formula  space group  method  result
La2RuZn6  C2/m  r2SCAN meta-GGA  ⟨q_Bader⟩(La) 1.35 e; ⟨q_Bader⟩(Ru) -0.92 e; ⟨q_Bader⟩(Zn) -0.29 e
HfFeSi  Pnma, No. 62  r2SCAN meta-GGA  ⟨q_Bader⟩(Hf) 1.50 e; ⟨q_Bader⟩(Fe) -0.21 e; ⟨q_Bader⟩(Si) -1.30 e
ordered spinel Li2NiMn3O8  -  r²SCAN+U  ⟨q_Bader⟩(Li) 0.90 e; ⟨q_Bader⟩(Ni) 1.31 e; ⟨q_Bader⟩(Mn) 2.00 e; ⟨q_Bader⟩(O) -1.14 e
MnPtS4  C2/m, No. 12  r²SCAN+rVV10  ⟨q_Bader⟩(Mn) 1.34 e; ⟨q_Bader⟩(Pt) 0.54 e; ⟨q_Bader⟩(S) -0.47 e
CoAl3O6  R3, No. 146  r²SCAN+U  ⟨q_Bader⟩(Co) 1.52 e; ⟨q_Bader⟩(Al) 2.59 e; ⟨q_Bader⟩(O) -1.55 e
Mg4Co7Sb6  Im-3m, No. 229  r2SCAN meta-GGA  ⟨q_Bader⟩(Mg) 1.62 e; ⟨q_Bader⟩(Co) -0.38 e; ⟨q_Bader⟩(Sb) -0.64 e
La6PtSn2  P-62m, No. 189  r2SCAN meta-GGA  ⟨q_Bader⟩(La) 1.02 e; ⟨q_Bader⟩(Pt) -2.31 e; ⟨q_Bader⟩(Sn) -1.89 e
LaCuMgSe3  P21/m, No. 11  r2SCAN meta-GGA  ⟨q_Bader⟩(La) 1.83 e; ⟨q_Bader⟩(Cu) 0.29 e; ⟨q_Bader⟩(Mg) 1.69 e; ⟨q_Bader⟩(Se) -1.27 e
C19H14Au2Cl2NP  P-1  r²SCAN+rVV10  ⟨q_Bader⟩(N) -1.57 e; ⟨q_Bader⟩(H) 0.07 e; ⟨q_Bader⟩(Au) 0.22 e; ⟨q_Bader⟩(C) -0.05 e; ⟨q_Bader⟩(P) 2.09 e; ⟨q_Bader⟩(Cl) -0.55 e
Tl2CoCl4  P21/m  r²SCAN+U+rVV10  ⟨q_Bader⟩(Tl) 0.77 e; ⟨q_Bader⟩(Co) 1.19 e; ⟨q_Bader⟩(Cl) -0.68 e
BiMgO(AsO4)  P-1  r2SCAN meta-GGA  ⟨q_Bader⟩(Bi) 1.96 e; ⟨q_Bader⟩(Mg) 1.77 e; ⟨q_Bader⟩(As) 2.83 e; ⟨q_Bader⟩(O) -1.31 e
Rb3Nd2SmO6  C2/m, No. 12  r2SCAN meta-GGA  ⟨q_Bader⟩(Rb) 0.80 e; ⟨q_Bader⟩(Nd) 2.11 e; ⟨q_Bader⟩(Sm) 2.11 e; ⟨q_Bader⟩(O) -1.46 e
MgPd6Pt  P4/mmm, No. 123  r2SCAN meta-GGA  ⟨q_Bader⟩(Mg) 1.62 e; ⟨q_Bader⟩(Pd) -0.23 e; ⟨q_Bader⟩(Pt) -0.24 e
C7H6ClNO4S  P-1  r²SCAN+rVV10  ⟨q_Bader⟩(C) 0.01 e; ⟨q_Bader⟩(H) 0.13 e; ⟨q_Bader⟩(O) -0.93 e; ⟨q_Bader⟩(N) 0.39 e; ⟨q_Bader⟩(S) 2.64 e; ⟨q_Bader⟩(Cl) -0.15 e
CaIrPN  P4/nmm  r2SCAN meta-GGA  ⟨q_Bader⟩(Ca) 1.52 e; ⟨q_Bader⟩(Ir) -0.47 e; ⟨q_Bader⟩(P) 1.01 e; ⟨q_Bader⟩(N) -2.07 e
(NH4)2PO3F·H2O  P21/c, No. 14  r²SCAN+rVV10  ⟨q_Bader⟩(N) -1.23 e; ⟨q_Bader⟩(H) 0.53 e; ⟨q_Bader⟩(P) 3.87 e; ⟨q_Bader⟩(O) -1.48 e; ⟨q_Bader⟩(F) -0.85 e
Ca2La3Mg2  Cmmm, No. 65  r2SCAN meta-GGA  ⟨q_Bader⟩(Ca) 0.89 e; ⟨q_Bader⟩(La) 0.19 e; ⟨q_Bader⟩(Mg) -1.18 e
BaPdPt  Imma, No. 74  r2SCAN meta-GGA  ⟨q_Bader⟩(Ba) 1.21 e; ⟨q_Bader⟩(Pd) -0.43 e; ⟨q_Bader⟩(Pt) -0.78 e
VFe3Ni12  P4/mmm  r2SCAN meta-GGA  ⟨q_Bader⟩(V) 1.16 e; ⟨q_Bader⟩(Fe) 0.53 e; ⟨q_Bader⟩(Ni) -0.23 e
Nb2MoB2  P4/mbm  r2SCAN meta-GGA  ⟨q_Bader⟩(Nb) 1.23 e; ⟨q_Bader⟩(Mo) 0.02 e; ⟨q_Bader⟩(B) -1.24 e
LaIn3Se6  P21/m  r²SCAN+rVV10  ⟨q_Bader⟩(La) 1.82 e; ⟨q_Bader⟩(In) 1.24 e; ⟨q_Bader⟩(Se) -0.92 e
Sr2Pt4GaSn3  P-4m2, No. 115  r2SCAN meta-GGA  ⟨q_Bader⟩(Sr) 1.45 e; ⟨q_Bader⟩(Pt) -1.25 e; ⟨q_Bader⟩(Ga) 0.44 e; ⟨q_Bader⟩(Sn) 0.55 e
YCuGa2  Cmmm, No. 65  r2SCAN meta-GGA  ⟨q_Bader⟩(Y) 1.70 e; ⟨q_Bader⟩(Cu) -0.66 e; ⟨q_Bader⟩(Ga) -0.52 e
Ca2PdZn3Ga4  P-4m2, No. 115  r2SCAN meta-GGA  ⟨q_Bader⟩(Ca) 1.41 e; ⟨q_Bader⟩(Pd) -0.87 e; ⟨q_Bader⟩(Zn) -0.30 e; ⟨q_Bader⟩(Ga) -0.26 e
Ca2AuZn  P21/m, No. 11  r2SCAN meta-GGA  ⟨q_Bader⟩(Ca) 1.35 e; ⟨q_Bader⟩(Au) -1.83 e; ⟨q_Bader⟩(Zn) -0.88 e
ScTa4C5  R-3m, No. 166  r2SCAN meta-GGA  ⟨q_Bader⟩(Sc) 1.72 e; ⟨q_Bader⟩(Ta) 2.04 e; ⟨q_Bader⟩(C) -1.98 e
Nb2NiPd9  P4/mmm  r2SCAN meta-GGA  ⟨q_Bader⟩(Nb) 1.53 e; ⟨q_Bader⟩(Ni) 0.33 e; ⟨q_Bader⟩(Pd) -0.38 e
La2Al3  Fdd2  r2SCAN meta-GGA  ⟨q_Bader⟩(La) 1.17 e; ⟨q_Bader⟩(Al) -0.78 e
Na3LiTh2Se6  C2/m, No. 12  r²SCAN+rVV10  ⟨q_Bader⟩(Na) 0.86 e; ⟨q_Bader⟩(Li) 0.91 e; ⟨q_Bader⟩(Th) 2.24 e; ⟨q_Bader⟩(Se) -1.33 e
RbSrLaBr6  P-31c  r²SCAN+rVV10  ⟨q_Bader⟩(Rb) 0.87 e; ⟨q_Bader⟩(Sr) 1.59 e; ⟨q_Bader⟩(La) 2.03 e; ⟨q_Bader⟩(Br) -0.75 e
Fr2CuI5  Fmmm, No. 69  r²SCAN+rVV10  ⟨q_Bader⟩(Fr) 0.83 e; ⟨q_Bader⟩(Cu) 0.38 e; ⟨q_Bader⟩(I) -0.41 e
NaBaFe2F9  P21/c, No. 14  r²SCAN+U  ⟨q_Bader⟩(Na) 0.92 e; ⟨q_Bader⟩(Ba) 1.77 e; ⟨q_Bader⟩(Fe) 2.13 e; ⟨q_Bader⟩(F) -0.77 e